Simulation summary

## Sr2AgUS5 (Cmc21)
r2SCAN+rVV10 results
a-axis electron effective mass: 6.4 m0
electron m* (∥ c): 7.5 m0

## YCuSeS (P3m1)
DFT-r2SCAN results
electron effective mass in the ab plane: 0.65 m0
electron m* (∥ c): 7.3 m0

## PuPoO4 (I4_1/amd)
DFT-r2SCAN results
electron effective mass in the ab plane: 27 m0

## K3UGe2O8 (P-3m1)
r2SCAN+U results
electron effective mass in the ab plane: 2.2 m0

## RbFeS2 (C2/c)
r2SCAN+rVV10 results
effective mass mn* for electrons 3° away from the c axis: 2.1 m0
me* (3° from a*): 8.9 m0
b-axis electron effective mass: 21 m0

## CsTl2BS3 (P2_1/m)
r2SCAN+rVV10 results
b-axis electron effective mass: 0.28 m0
effective mass of electrons at an angle of 4° to [101]: 1.0 m0
effective mass of electrons at an angle of 8° to [10−1]: 2.5 m0

## CsPbAs (R3m)
r2SCAN+rVV10 results
electron effective mass in the ab plane: 0.30 m0
electron m* (∥ c): 1.1 m0

## Li2Ba2USe5 (C2/m)
r2SCAN+rVV10 results
b-axis electron effective mass: 2.7 m0

## ZnCoF4 (C2/c)
r2SCAN+U results
electron m* at 13° relative to the a–b plane normal: 0.55 m0
electron effective mass perpendicular to that direction: 0.52 m0

## Cs3NdTm2Se6 (C2/m)
r2SCAN+rVV10 results
a-axis electron effective mass: 0.43 m0
b-axis electron effective mass: 0.44 m0
out-of-plane (⊥ ab) electron effective mass m*: 0.57 m0

## As2Se3 (Pnma)
r2SCAN+rVV10 results
b-axis electron effective mass: 0.12 m0
electron m* (∥ c): 0.76 m0
a-axis electron effective mass: 4.1 m0
measured: As2Se3 (phase not stated): electron mass = 0.36 m_e

## BaB2S4 (Cccm)
DFT-r2SCAN results
electron m* (∥ c): 0.58 m0
b-axis electron effective mass: 0.65 m0
a-axis electron effective mass: 0.73 m0

## InAlS2 (C2/c)
r2SCAN+rVV10 results
electron m* (∥ c): 0.083 m0
me* (⊥ bc): 0.49 m0
b-axis electron effective mass: 0.56 m0

## SrHgNpI6 (P312)
r2SCAN+rVV10 results
electron effective mass in the ab plane: 8.2 m0

## HgTaI6 (C2/m)
r2SCAN+rVV10 results
electron effective mass along [101]: 0.12 m0
b-axis electron effective mass: 8.3 m0
electron effective mass along [10−1]: 16 m0

## TlCaUCl6 (P-31c)
r2SCAN+U results
electron effective mass in the ab plane: 3.2 m0
electron m* (∥ c): 5.6 m0

## C10H10CaO8S2 (P-1)
r2SCAN+rVV10 results
effective electron mass along a direction 9° from [010]: 1.0 m0
me* (11° from a*): 3.9 m0